DFT results

| crystal | symmetry | case | functional | remark | result |
|---|---|---|---|---|---|
| Sr7Sb3O2 | I4/mmm, #139 | - | r2SCAN+rVV10 | - | average Bader charge of Sr 1.36 e; average Bader charge of Sb -2.15 e; average Bader charge of O -1.54 e |
| AgTlS | P-6m2, #187 | - | LDA | - | volume per atom 22.1 Å3/atom |
| P63/mmc Hf(10-10) on Pna21 ZnGeN2(100) | - | - | r2SCAN+rVV10 | - | d_min (film–substrate) 1.98 angstrom; dipole potential step across the interface -0.62 eV |
| α-Al2O3 | R-3c, #167 | Zn_{Al}-V_{Al} pair | HSE06 | Zn_Al–v_Al(-4) may not be converged; Zn_Al–v_Al can rearrange into a lower defect | total magnetic moment in charge state -4 0 μB |
| Na2ReO3 | P21/m, #11 | - | r2SCAN+rVV10 | - | modulus of elasticity in shear 82 GPa; Young's modulus of elasticity 202 GPa |
| 4H-SiC | - | Be_{Si}-Sc_{Si} pair | HSE06 | Be_Si–Sc_Si can rearrange into a lower defect | total magnetic moment in charge state 0 1 μB; total magnetic moment in charge state -1 0 μB; total magnetic moment in charge state -2 1 μB; total magnetic moment in charge state -3 0 μB |
| Sr2MnPd3Sn4 | P-4m2, #115 | - | r²SCAN | - | principal component of the electric field gradient at the strontium site 1.92 ×10²¹ V/m²; quadrupole asymmetry parameter for strontium 0.02; Sr quadrupolar coupling constant CQ (absolute value) 14.1 MHz; frequency of the uppermost Sr NQR line 2.36 MHz; principal component of the electric field gradient at the manganese site 0.54 ×10²¹ V/m²; quadrupole asymmetry parameter for manganese 0.00 |
| Ba3Sc2WO9 | P-3m1, #164 | - | PBEsol | - | lowest zone-centre optic mode frequency (negative when imaginary) 93.03 1/cm; mean electronic dielectric constant ε∞ 5.043; Tr(κL)/3 at 300 K 4.257 W/m·K; basal-plane (⊥ c) lattice thermal conductivity at T = 300 K 4.262 W/m·K; κL along the c axis at 300 K 4.246 W/m·K; Tr(κL)/3 at 300 K with zero isotopic mass variance 4.266 W/m·K |
| CaMg2Bi2 | P-3m1, #164 | - | r2SCAN and r2SCAN+rVV10 | - | highest infrared-active longitudinal optical mode frequency 248 1/cm |
| Sr3Fe2GaO9 | P-3m1, #164 | - | r2SCAN+U | - | width of the energy range where the principal components of Re ε differ in sign 0.00 eV; mean imaginary part of the interband dielectric function from 800 to 2500 nm 12 |
| EuH2 | Pnma, #62 | - | r²SCAN | - | ρ 6.42 g cm⁻³; energy of cohesion 2.99 eV/atom |
| K2BaNpF8 | I-4m2, #119 | - | r²SCAN | - | n-type DOS effective mass 37 m0; CB effective density of states at 300 K 5.6e+21 cm⁻³; ΔE to next CB (same spin) 0.00 eV; exchange splitting between the conduction band minima of the two spin channels 0.99 eV; DOS effective mass m*_DOS (holes) 42 m0; 300 K effective density of valence-band states NV 6.7e+21 cm⁻³ |
| cubic YHO | F-43m | - | r²SCAN | - | yttrium 4d occupation number per atom 1.4; occupied Y 4d band center relative to the valence band maximum -2.44 eV; oxygen 2p occupation number per atom 4.9; occupied O 2p band center relative to the valence band maximum -2.21 eV; hydrogen 1s occupation number per atom 1.3; occupied H 1s band center relative to the valence band maximum -1.79 eV |
| CrB-type YSi | Cmcm, #63 | temperature: 300 | self-consistent phonons (a learned potential corrected by r2SCAN, on DFT's structure as the potential relaxed it when warm) | - | static ω_min in the supercell (SCPH, r2SCAN-corrected ML potential, T = 300 K) 51 1/cm; static frequency of the softest cell-doubling mode at 300 K (SCPH, r2SCAN-corrected potential) 83 1/cm; static SCPH frequency of the lowest zone-center optical mode at 300 K using an r2SCAN-corrected MLIP 152 1/cm; anharmonicity score σ^A with quantum zero-point fluctuations at 300 K from SCPH using an r2SCAN-corrected machine-learned potential 0.16; volume at 300 K from SCPH with an r2SCAN-corrected machine-learned potential 21.94 Å3/atom; vibrational contribution to the free energy at 300 K by SCPH with an interatomic potential corrected to the r2SCAN level -2.4 meV per atom |
| Ti2Pd3Cu | P4mm, #99 | - | r²SCAN | - | formation energy from the elements -0.57 eV/atom |
| Ti3ZnC2 | P63/mmc | Mg substituting for Ti (3-fold site), 1 in 24 | r²SCAN | - | ΔE_sub 2.19 eV |
| ScAgOSe | P4/nmm, #129 | - | MACE-MPA-0 (machine-learned potential) | - | volume per atom 17.0 Å3/atom |
| Zr2Ni2AlSb | I-42d, #122 | - | r²SCAN | - | principal component of the electric field gradient at the antimony site 2.78 ×10²¹ V/m²; quadrupole asymmetry parameter for antimony 0.00; Sb quadrupolar coupling constant CQ (absolute value) 36.5 MHz; frequency of the uppermost Sb NQR line 11.0 MHz |
| CaIr3Sn2 | P6/mmm, #191 | - | r²SCAN | - | iridium 5d occupation number per atom 8.3; iridium 5d band centre (filled states only, Fermi level at zero) -2.44 eV; tin 5s occupation number per atom 1.4; tin 5s band centre (filled states only, Fermi level at zero) -8.52 eV; tin 5p occupation number per atom 2.8; tin 5p band centre (filled states only, Fermi level at zero) -4.09 eV |
| Eu2GaO3F | P4/nmm, #129 | - | r²SCAN | - | europium 5d occupation number per atom 0.8; europium 5d band centre (filled states only, Fermi level at zero) -6.23 eV; europium 4f occupation number per atom 6.9; europium 4f band centre (filled states only, Fermi level at zero) -0.21 eV; gallium 4s occupation number per atom 0.5; gallium 4s band centre (filled states only, Fermi level at zero) -9.55 eV |
| Pd12AlBi3 | P4/mmm, #123 | - | r²SCAN | - | mean imaginary part of the interband dielectric function from 800 to 2500 nm 37 |
| TiO2 | - | H migration by the interstitial mechanism, rutile, charge +1 | RPA+ on HSE06's orbitals | The test that the top is a first-order saddle didn't settle; this method missed its lab check | ΔEm ([0 0 1] direction) 0.78 eV |
| AlB2 | P6/mmm | - | linear response in r2SCAN | - | electron-phonon coupling constant λ 0.475 |
| CsRbMg2Sb2 | P4mm, #99 | - | r2SCAN+D3(BJ) | - | volume per atom 34.6 Å3/atom |
| Sr2YGaCr2O7 | Ima2, #46 | - | r2SCAN+U | - | ΔE to next VB (same spin) 0.14 eV |
| Pd8ZnSb2 | C2/m | - | r²SCAN | - | ε2 at 0.5 eV excluding the intraband (Drude) term 89; ε2 at 0.75 eV excluding the intraband (Drude) term 48; ε2 at 1 eV excluding the intraband (Drude) term 27; ε2 at 1.25 eV excluding the intraband (Drude) term 23; ε2 at 1.5 eV excluding the intraband (Drude) term 20; ε2 at 2 eV excluding the intraband (Drude) term 18 |
| ordered Ga0.2Al0.8As | I-4m2, #119 | (100) slab, 8.0 Å thick film | vdW-DF3-opt2 | - | computed smallest direct gap 1.528 eV |
| LaTiTaO6 | P-31c, #163 | - | r²SCAN | - | computed smallest direct gap 4.022 eV |
| ZrSn2GeO8 | I-4, #82 | - | r²SCAN | - | volume per atom 10.9 Å3/atom |
| Bi2(SeO3)3 | P21/c, #14 | (100) slab, outermost layer O, subsurface Se, from the bulk band edges | r²SCAN | - | CBM depth below vacuum 2.88 eV |
| WMo2 | Fmmm, #69 | - | r²SCAN | - | elastic tensor component C11 515 GPa; elastic tensor component C12 175 GPa; elastic tensor component C13 174 GPa; elastic tensor component C22 467 GPa; elastic tensor component C23 223 GPa; elastic tensor component C33 465 GPa |
| amorphous Zr14.7Ti8.8Ta6.8Lu2.3O67.4 | - | - | r2SCAN+rVV10 | a learned potential made the glass | high-frequency dielectric constant ε∞ 4.81; zero-frequency dielectric constant 24.3 |